AgVAsO6 (C2/c, No. 15), 300 K by DFT-r2SCAN → lattice contribution to the thermal conductivity parallel to a 8.1 W m-1 K-1, b-direction phonon thermal conductivity kph 6.8 W m-1 K-1, phonon thermal conductivity parallel to c 3.8 W m-1 K-1
CdBeSe2 (Pmc21), at 600 K by DFT-r2SCAN → κL 3.7 W m-1 K-1, lattice thermal conductivity without isotope scattering 3.7 W m-1 K-1, lattice thermal conductivity at a grain size of 100 nm 2.2 W m-1 K-1, phonon thermal diffusivity 2.0 mm²/s, constant-volume volumetric heat capacity ρc_v 1.79 MJ/(m³ K), heat-capacity-weighted relative anharmonic linewidth (% of phonon frequency) 2.7
CuInGeS4 (I-4, No. 82), 300 K by DFT-r2SCAN → κL 7.8 W m-1 K-1, lattice thermal conductivity without isotope scattering 7.9 W m-1 K-1, lattice thermal conductivity at a grain size of 100 nm 3.5 W m-1 K-1, phonon thermal diffusivity 4.7 mm²/s, constant-volume volumetric heat capacity ρc_v 1.67 MJ/(m³ K), heat-capacity-weighted relative anharmonic linewidth (% of phonon frequency) 1.9
AlSiAsS (P3m1, No. 156), 600 K by r2SCAN+rVV10 → lattice contribution to the thermal conductivity parallel to a 21 W m-1 K-1, b-direction phonon thermal conductivity kph 21 W m-1 K-1, phonon thermal conductivity parallel to c 1.4 W m-1 K-1
Na2Cu2ZrS4 (C2/m), at 300 K by DFT-r2SCAN → lattice contribution to the thermal conductivity parallel to a 1.8 W m-1 K-1, b-direction phonon thermal conductivity kph 2.7 W m-1 K-1, phonon thermal conductivity parallel to c 1.1 W m-1 K-1
HgIn4P4S (R3m, No. 160), 600 K by r2SCAN+rVV10 → κL 2.0 W m-1 K-1, lattice thermal conductivity without isotope scattering 2.0 W m-1 K-1, lattice thermal conductivity at a grain size of 100 nm 1.7 W m-1 K-1, phonon thermal diffusivity 1.3 mm²/s, constant-volume volumetric heat capacity ρc_v 1.58 MJ/(m³ K), heat-capacity-weighted relative anharmonic linewidth (% of phonon frequency) 4.6
BaCo2(PO4)2 (R-3, No. 148), 600 K by r2SCAN+U → lattice contribution to the thermal conductivity parallel to a 2.6 W m-1 K-1, b-direction phonon thermal conductivity kph 2.6 W m-1 K-1, phonon thermal conductivity parallel to c 1.2 W m-1 K-1
NaNdO2 (I41/amd), at 300 K by DFT-r2SCAN → lattice contribution to the thermal conductivity parallel to a 6.1 W m-1 K-1, b-direction phonon thermal conductivity kph 6.1 W m-1 K-1, phonon thermal conductivity parallel to c 5.3 W m-1 K-1
Sr2LaNbN4 (Pmn21, No. 31), 600 K by DFT-r2SCAN → κL 3.5 W m-1 K-1, lattice thermal conductivity without isotope scattering 3.5 W m-1 K-1, lattice thermal conductivity at a grain size of 100 nm 2.7 W m-1 K-1, phonon thermal diffusivity 1.8 mm²/s, constant-volume volumetric heat capacity ρc_v 2.00 MJ/(m³ K), heat-capacity-weighted relative anharmonic linewidth (% of phonon frequency) 4.1
CdAlBiTe (R3m, No. 160), 600 K by r2SCAN+rVV10 → lattice contribution to the thermal conductivity parallel to a 2.6 W m-1 K-1, b-direction phonon thermal conductivity kph 2.6 W m-1 K-1, phonon thermal conductivity parallel to c 2.3 W m-1 K-1
barium metatantalate (Pbam, No. 55), 300 K by DFT-r2SCAN → lattice contribution to the thermal conductivity parallel to a 2.6 W m-1 K-1, b-direction phonon thermal conductivity kph 2.5 W m-1 K-1, phonon thermal conductivity parallel to c 8.7 W m-1 K-1
Y2ScAlO6 (P21/c, No. 14), 600 K by DFT-r2SCAN → κL 3.5 W m-1 K-1, lattice thermal conductivity without isotope scattering 3.5 W m-1 K-1, lattice thermal conductivity at a grain size of 100 nm 2.8 W m-1 K-1, phonon thermal diffusivity 1.0 mm²/s, constant-volume volumetric heat capacity ρc_v 3.42 MJ/(m³ K), heat-capacity-weighted relative anharmonic linewidth (% of phonon frequency) 4.0
Ca2MgF6 (P42/mnm, No. 136), 300 K by DFT-r2SCAN → κL 5.1 W m-1 K-1, lattice thermal conductivity without isotope scattering 5.1 W m-1 K-1, lattice thermal conductivity at a grain size of 100 nm 4.4 W m-1 K-1, phonon thermal diffusivity 2.0 mm²/s, constant-volume volumetric heat capacity ρc_v 2.53 MJ/(m³ K), heat-capacity-weighted relative anharmonic linewidth (% of phonon frequency) 2.8
Ca2Hf3O8 (C2/m, No. 12), 300 K by DFT-r2SCAN → lattice contribution to the thermal conductivity parallel to a 5.6 W m-1 K-1, b-direction phonon thermal conductivity kph 7.2 W m-1 K-1, phonon thermal conductivity parallel to c 9.0 W m-1 K-1
Gd3CuSnS7 (P63, No. 173), 300 K by DFT-r2SCAN → lattice contribution to the thermal conductivity parallel to a 1.0 W m-1 K-1, b-direction phonon thermal conductivity kph 1.0 W m-1 K-1, phonon thermal conductivity parallel to c 1.4 W m-1 K-1
BeCdSn2As4 (I-42m, No. 121), 300 K by r2SCAN+rVV10 → κL 14 W m-1 K-1, lattice thermal conductivity without isotope scattering 14 W m-1 K-1, lattice thermal conductivity at a grain size of 100 nm 5.4 W m-1 K-1, phonon thermal diffusivity 9.1 mm²/s, constant-volume volumetric heat capacity ρc_v 1.53 MJ/(m³ K), heat-capacity-weighted relative anharmonic linewidth (% of phonon frequency) 0.54
Sb2Si3O9 (P63/m), at 300 K by r2SCAN+rVV10 → lattice contribution to the thermal conductivity parallel to a 2.8 W m-1 K-1, b-direction phonon thermal conductivity kph 2.8 W m-1 K-1, phonon thermal conductivity parallel to c 2.0 W m-1 K-1
ordered GeSe0.5S0.5 (Pmc21, No. 26), 600 K by r2SCAN+rVV10 → lattice contribution to the thermal conductivity parallel to a 4.4 W m-1 K-1, b-direction phonon thermal conductivity kph 1.6 W m-1 K-1, phonon thermal conductivity parallel to c 0.80 W m-1 K-1
Ca4CeN4 (C2/m, No. 12), 300 K by DFT-r2SCAN → κL 4.4 W m-1 K-1, lattice thermal conductivity without isotope scattering 4.4 W m-1 K-1, lattice thermal conductivity at a grain size of 100 nm 3.1 W m-1 K-1, phonon thermal diffusivity 2.2 mm²/s, constant-volume volumetric heat capacity ρc_v 2.01 MJ/(m³ K), heat-capacity-weighted relative anharmonic linewidth (% of phonon frequency) 3.1
MgZnPtO4 (Imma, No. 74), 600 K by DFT-r2SCAN → κL 15 W m-1 K-1, lattice thermal conductivity without isotope scattering 15 W m-1 K-1, lattice thermal conductivity at a grain size of 100 nm 8.1 W m-1 K-1, phonon thermal diffusivity 4.2 mm²/s, constant-volume volumetric heat capacity ρc_v 3.47 MJ/(m³ K), heat-capacity-weighted relative anharmonic linewidth (% of phonon frequency) 1.9
layered perovskite KLaTiO4, 300 K by DFT-r2SCAN → κL 3.9 W m-1 K-1, lattice thermal conductivity without isotope scattering 3.9 W m-1 K-1, lattice thermal conductivity at a grain size of 100 nm 2.9 W m-1 K-1, phonon thermal diffusivity 1.6 mm²/s, constant-volume volumetric heat capacity ρc_v 2.38 MJ/(m³ K), heat-capacity-weighted relative anharmonic linewidth (% of phonon frequency) 3.6
δ′-strontium metasilicate, 300 K by DFT-r2SCAN → lattice contribution to the thermal conductivity parallel to a 2.3 W m-1 K-1, b-direction phonon thermal conductivity kph 2.3 W m-1 K-1, phonon thermal conductivity parallel to c 2.3 W m-1 K-1
Zr2Pd2InBi (I-42d, No. 122), 600 K by DFT-r2SCAN → κL 3.7 W m-1 K-1, lattice thermal conductivity without isotope scattering 3.8 W m-1 K-1, lattice thermal conductivity at a grain size of 100 nm 2.3 W m-1 K-1, phonon thermal diffusivity 2.0 mm²/s, constant-volume volumetric heat capacity ρc_v 1.86 MJ/(m³ K), heat-capacity-weighted relative anharmonic linewidth (% of phonon frequency) 1.4
WMoTe2S2 (P-6m2, No. 187), 600 K by r2SCAN+rVV10 → κL 18 W m-1 K-1, lattice thermal conductivity without isotope scattering 19 W m-1 K-1, lattice thermal conductivity at a grain size of 100 nm 10 W m-1 K-1, phonon thermal diffusivity 9.5 mm²/s, constant-volume volumetric heat capacity ρc_v 1.87 MJ/(m³ K), heat-capacity-weighted relative anharmonic linewidth (% of phonon frequency) 0.77